Simulation summary

a learned potential gives melt-quenched amorphous Si24Al14.7O43.5N17.8 a mass density (ρ) of 2.702 g/cm^3, an atomic number density of 80.684 atoms/nm³ and a mean cation co-ordination number of 4.092.
PBEsol gives Lu2MnCo2 in Immm, No. 71 a calculated density of 10.82 g/cm^3, a nearest-neighbor distance averaged over all atoms of 2.525 Å, a lattice constant a of 3.842 Å, a lattice constant b of 5.084 Å, a c-axis lattice parameter of 8.212 Å and an average Lu-site bond length (15 nearest neighbors) of 3.037 Å.